First-principles data

ScNi2(111) on YGa2(0001) | r2SCAN+rVV10 | work of separation: 3.29 J/m² | shortest distance across: 2.41 Å | contact potential: 0.40 eV
NaI(100) on Ca2SnO4(101) | r2SCAN+rVV10 | work of separation: 0.503 J/m² | shortest distance across: 2.22 Å | interface dipole: 0.744 eV
AgMg(110) coating on anti-CdI2-structured Ta2C(0001) | r2SCAN+rVV10 | work of separation: 3.32 J/m² | work of adhesion (at most twice the metal's surface energy): 2.18 J/m² | contact angle: 0 degrees | spacing: 2.43 Å
Ca3BiN(100) on PbSe(100) | r2SCAN+rVV10 | work of separation: 0.96 J/m² | shortest distance across: 2.25 Å
Co2B(110) on KI(100) | r2SCAN+rVV10 (remark: this method failed a lab check: work of separation) | work of separation: 0.640 J/m²
Ta2C(0001) on Th(111) | r2SCAN+rVV10 | work of separation: 3.55 J/m² | shortest distance across: 3.00 Å | contact potential: 1.47 eV
CdSnP2(100) on MgGeAs2(001), coincidence cell 3 | r2SCAN+rVV10 | work of separation: 2.24 J/m² | shortest distance across: 2.29 Å
Ag(001) coating on fluorite-structured CeO2(111) | r2SCAN+rVV10 (remark: this method failed a lab check: a work of adhesion's change between two substrates) | work of separation: 0.94 J/m² | work of adhesion (at most twice the metal's surface energy): 0.94 J/m² | contact angle: 106 degrees
MoB(001) on Ni(100) | r2SCAN+rVV10 | work of separation: 5.19 J/m² | shortest distance across: 1.99 Å | contact potential: -0.38 eV
Al(001) coating on FeB-structured HfSi(111) | r2SCAN+rVV10 | work of separation: 2.46 J/m² | work of adhesion (at most twice the metal's surface energy): 2.39 J/m² | contact angle: 0 degrees | spacing: 1.47 Å
P42/mnm SnO2(100) on I-42d CuInSe2(110) | r2SCAN+rVV10 | work of separation: 0.691 J/m² | shortest distance across: 2.00 Å | interface dipole: 1.18 eV
Pm-3m FeRh(100) on Fm-3m Al(100), fit 3 | r2SCAN+rVV10 | work of separation: 4.35 J/m² | shortest distance across: 2.39 Å | contact potential: 0.00972 eV